Simulation summary

formula  symmetry  system  functional  surface electron affinity [eV]
Cu6GeWS8  P63mc  (10-10) surface, ending in half a plane of Cu4S4 over CuWS2, from the bulk band edges  HSE06  3.28